Ca3LaV4O12 (Pm); r²SCAN+U; field gradient Vzz (La): -7.37 ×10²¹ V/m²; field gradient's asymmetry (La): 0.52; quadrupole coupling size (La): 36.7 MHz; highest NQR line (La): 7.65 MHz
C10H6Br4Cl2CoN2 (P-4b2); r²SCAN+rVV10; field gradient Vzz (Co): 10.7 ×10²¹ V/m²; field gradient's asymmetry (Co): 0.49; quadrupole coupling size (Co): 109 MHz; highest NQR line (Co): 22.7 MHz; field gradient Vzz (N): -6.73 ×10²¹ V/m²; field gradient's asymmetry (N): 0.19
EuB2H6 (C2/m); r2SCAN; field gradient Vzz (Eu): 7.70 ×10²¹ V/m²; field gradient's asymmetry (Eu): 0.11; quadrupole coupling size (Eu): 168 MHz; highest NQR line (Eu): 50.3 MHz; field gradient Vzz (B): -0.91 ×10²¹ V/m²; field gradient's asymmetry (B): 0.46
NaBaFeAmO6 (F-43m); r²SCAN+U; field gradient Vzz (Na): 0.099 ×10²¹ V/m²; field gradient's asymmetry (Na): 0.00; quadrupole coupling size (Na): 0.250 MHz; highest NQR line (Na): 0.125 MHz; field gradient Vzz (Ba): 0.84 ×10²¹ V/m²; field gradient's asymmetry (Ba): 0.00
C7H5Cl2NS (P21/c); r²SCAN+rVV10; field gradient Vzz (N): -6.41 ×10²¹ V/m²; field gradient's asymmetry (N): 0.44; quadrupole coupling size (N): 3.17 MHz; highest NQR line (N): 2.73 MHz; field gradient Vzz (S): -18.6 ×10²¹ V/m²; field gradient's asymmetry (S): 0.70
Ta6O (C2/m); r2SCAN; field gradient Vzz (O): -2.68 ×10²¹ V/m²; field gradient's asymmetry (O): 0.45; quadrupole coupling size (O): 1.66 MHz; highest NQR line (O): 0.481 MHz
Cs3Rb2Br5 (C2/m); r²SCAN+rVV10; field gradient Vzz (Rb): 0.81 ×10²¹ V/m²; field gradient's asymmetry (Rb): 0.10; quadrupole coupling size (Rb): 2.62 MHz; highest NQR line (Rb): 1.31 MHz
Ba2CdBi2 (Ibam); r²SCAN+rVV10; field gradient Vzz (Bi): -36.7 ×10²¹ V/m²; field gradient's asymmetry (Bi): 0.46; quadrupole coupling size (Bi): 374 MHz; highest NQR line (Bi): 61.2 MHz
La2PtIn (Cmcm); r2SCAN; field gradient Vzz (La): -4.88 ×10²¹ V/m²; field gradient's asymmetry (La): 0.73; quadrupole coupling size (La): 24.3 MHz; highest NQR line (La): 4.91 MHz; field gradient Vzz (In): -11.9 ×10²¹ V/m²; field gradient's asymmetry (In): 0.42
MgS2O6·6H2O (P-1); r²SCAN+rVV10; field gradient Vzz (Mg): -0.179 ×10²¹ V/m²; field gradient's asymmetry (Mg): 0.72; quadrupole coupling size (Mg): 0.863 MHz; highest NQR line (Mg): 0.239 MHz; field gradient Vzz (S): -0.64 ×10²¹ V/m²; field gradient's asymmetry (S): 0.43
actinium oxyiodide (P4/nmm); r²SCAN+rVV10; field gradient Vzz (Ac): 26.4 ×10²¹ V/m²; field gradient's asymmetry (Ac): 0.00; field gradient Vzz (O): 0.31 ×10²¹ V/m²; field gradient's asymmetry (O): 0.00; quadrupole coupling size (O): 0.191 MHz; highest NQR line (O): 0.057 MHz
Y3AlTe6 (Cmc21); r²SCAN+rVV10; field gradient Vzz (Al): 0.95 ×10²¹ V/m²; field gradient's asymmetry (Al): 0.47; quadrupole coupling size (Al): 3.37 MHz; highest NQR line (Al): 0.973 MHz
YMg2In (P4/mmm); r2SCAN; field gradient Vzz (Y): 2.61 ×10²¹ V/m²; field gradient's asymmetry (Y): 0.00; field gradient Vzz (Mg): 0.88 ×10²¹ V/m²; field gradient's asymmetry (Mg): 0.24; quadrupole coupling size (Mg): 4.26 MHz; highest NQR line (Mg): 1.26 MHz
Rh2AgSi (P4/mmm); r2SCAN; field gradient Vzz (Rh): 0.92 ×10²¹ V/m²; field gradient's asymmetry (Rh): 0.00; field gradient Vzz (Ag): 2.98 ×10²¹ V/m²; field gradient's asymmetry (Ag): 0.00; field gradient Vzz (Si): -1.80 ×10²¹ V/m²; field gradient's asymmetry (Si): 0.00
CaNiCuGe2 (I-4m2); r2SCAN; field gradient Vzz (Ca): -0.22 ×10²¹ V/m²; field gradient's asymmetry (Ca): 0.00; quadrupole coupling size (Ca): 0.214 MHz; highest NQR line (Ca): 0.046 MHz; field gradient Vzz (Ni): 0.28 ×10²¹ V/m²; field gradient's asymmetry (Ni): 0.00
Y2Ru2B2C (C2/m); r2SCAN; field gradient Vzz (Y): -4.26 ×10²¹ V/m²; field gradient's asymmetry (Y): 0.23; field gradient Vzz (Ru): -2.54 ×10²¹ V/m²; field gradient's asymmetry (Ru): 0.33; quadrupole coupling size (Ru): 28.2 MHz; highest NQR line (Ru): 8.29 MHz
BaRh3Si6 (Cmcm); r2SCAN; field gradient Vzz (Ba): 8.15 ×10²¹ V/m²; field gradient's asymmetry (Ba): 0.09; quadrupole coupling size (Ba): 46.5 MHz; highest NQR line (Ba): 23.3 MHz
Sc4CSe2 (Cmmm); r2SCAN; field gradient Vzz (C): -0.74 ×10²¹ V/m²; field gradient's asymmetry (C): 0.24; field gradient Vzz (Se): -1.58 ×10²¹ V/m²; field gradient's asymmetry (Se): 0.61
Cs2AmNb2O7 (Cmcm); r2SCAN; field gradient Vzz (Cs): 7.98 ×10²¹ V/m²; field gradient's asymmetry (Cs): 0.15; quadrupole coupling size (Cs): 0.662 MHz; highest NQR line (Cs): 0.142 MHz; field gradient Vzz (Nb): -7.94 ×10²¹ V/m²; field gradient's asymmetry (Nb): 0.10
Ti3AgZn4 (Pmmm); r2SCAN; field gradient Vzz (Ag): 6.77 ×10²¹ V/m²; field gradient's asymmetry (Ag): 0.29
Sr2MnCu3Ge4 (P-4m2); r2SCAN; field gradient Vzz (Sr): 1.96 ×10²¹ V/m²; field gradient's asymmetry (Sr): 0.32; quadrupole coupling size (Sr): 14.4 MHz; highest NQR line (Sr): 2.38 MHz; field gradient Vzz (Mn): 0.81 ×10²¹ V/m²; field gradient's asymmetry (Mn): 0.00
Sr4CaTe5 (I4/mmm); r²SCAN+rVV10; field gradient Vzz (Ca): -0.77 ×10²¹ V/m²; field gradient's asymmetry (Ca): 0.00; quadrupole coupling size (Ca): 0.759 MHz; highest NQR line (Ca): 0.163 MHz
CaAgAlF6 (P-31c); r2SCAN; field gradient Vzz (Al): 0.34 ×10²¹ V/m²; field gradient's asymmetry (Al): 0.00; quadrupole coupling size (Al): 1.22 MHz; highest NQR line (Al): 0.366 MHz; field gradient Vzz (F): 6.20 ×10²¹ V/m²; field gradient's asymmetry (F): 0.54
Ba3Ag2Zn2Sb4 (P-3m1); r²SCAN+rVV10; field gradient Vzz (Ag): 18.8 ×10²¹ V/m²; field gradient's asymmetry (Ag): 0.00; field gradient Vzz (Zn): -0.97 ×10²¹ V/m²; field gradient's asymmetry (Zn): 0.00; quadrupole coupling size (Zn): 2.86 MHz; highest NQR line (Zn): 0.857 MHz